crystal	symmetry	functional	result
S2SiZn2	Imm2	HSE06	unit-cell volume 402.8 Å³; number of formula units Z 4; volume per atom 20.14 Å³
rubidium lead sulfide Rb2Pb2S3	C2/c	PBE	unit-cell volume 1179 Å³; number of atoms in the cell 28
marcasite-type ruthenium diarsenide	-	MACE-MPA-0 (machine-learned potential)	unit-cell volume 102.6 Å³; number of formula units Z 2
yttrium nickel aluminum germanide Y2Ni4AlGe3	P-4m2	PBEsol	unit-cell volume (Z = 1) 154.9 Å³
PtNiGa2 intermetallic	P4/mmm	PBE	unit-cell volume 56.30 Å³; number of formula units Z 1
Pd3Pt3AlIn	C2/m	SevenNet-0 (machine-learned potential)	unit-cell volume 253.6 Å³; number of formula units Z 2
Zn2PCl	P3m1	PBE+D3(BJ)	unit-cell volume 88.59 Å³; number of atoms in the cell 4
molybdenum cobalt silicide MoCoSi	F-43m	SevenNet-0 (machine-learned potential)	unit-cell volume (12 atoms) 168.9 Å³; volume per atom 14.07 Å³
MoAu3Zn2 intermetallic	P4/mmm	PET-OMat-S (machine-learned potential)	unit-cell volume (6 atoms) 97.56 Å³
IrSe2 (iridium(IV) selenide)	Pa-3	r²SCAN	unit-cell volume 221.6 Å³; number of formula units Z 4
SnS2	P21	r²SCAN	unit-cell volume 359.8 Å³; number of formula units Z 4
manganese tantalum telluride Mn2TaTe3	P2_1/m	r²SCAN+rVV10	unit-cell volume (12 atoms) 305.4 Å³
Li4WO4	I4/m	PBE	unit-cell volume 188.4 Å³; number of atoms in the cell 18
manganese iron nitride MnFe3N4	Pmm2	MACE-MPA-0 (machine-learned potential)	unit-cell volume (Z = 1) 75.41 Å³
Cs3Ag3Bi2 intermetallic	R-3m	r²SCAN+rVV10	unit-cell volume (hexagonal axes, Z = 3) 895.9 Å³
hexagonal potassium lanthanum tetrafluoride	P-6	r²SCAN	unit-cell volume (Z = 3) 278.3 Å³
PbV3O6(PO4)	P21/c	r²SCAN+U	unit-cell volume (Z = 4) 792.0 Å³; volume per atom 13.20 Å³
AsGa4P2Sb	P3m1	GFN1-xTB (tight binding)	unit-cell volume 194.7 Å³; number of formula units Z 1
Ta3Ru intermetallic	P4/mmm	PBEsol	unit-cell volume 66.04 Å³; number of formula units Z 1; volume per atom 16.51 Å³
S2Sc2Se	Immm	LDA	unit-cell volume (Z = 2) 212.2 Å³
InGa3As4	P-4m2	r²SCAN	unit-cell volume 192.9 Å³; number of atoms in the cell 8
sodium antimonide Na5Sb4	I4/mmm	r²SCAN+rVV10	unit-cell volume (Z = 2) 476.6 Å³
AlAsGaN	R3m	PBEsol	unit-cell volume (hexagonal axes, 24 atoms) 390.2 Å³
cesium titanium sulfide Cs2TiS3	Cmcm	r²SCAN+rVV10	unit-cell volume 735.4 Å³; number of formula units Z 4